Calculated properties

tetragonal LaNiAlN (space group P4/nmm) was studied in r2SCAN, where its plasma energy ħω_p equals 4.02 eV, its root-mean-square Fermi velocity equals 5.24 ×10⁵ m/s, its bulk resistivity × electron mean free path equals 16.7 ×10⁻¹⁶ Ω m², its minimum plasma energy ħω_p equals 3.91 eV, its maximum plasma frequency equals 4.07 eV and its best-axis ρλ equals 16.4 ×10⁻¹⁶ Ω m².

orthorhombic FeSi2 (space group Cmce) was studied in r2SCAN, where its crystal density equals 5.08 g cm⁻³, its E_compound − E_competing phases equals -100 meV per atom and its cohesion energy equals 4.95 eV atom⁻¹. As measured, it has a density of 4.93 g/cm³ (β, 300 K).

Within r2SCAN+rVV10, MgGeP2 (001) on SnTe (100), fit 2 is found to have a separation work of 0.817 J/m2, a shortest film–substrate distance of 2.51 Å and an interface dipole potential of 0.920 eV.

trigonal Hf2Se3Te (space group P3m1) (uniaxially strained by -0.75% along [1-100]) was studied in optB88-vdW, where its theoretical energy band gap equals 0.00 eV.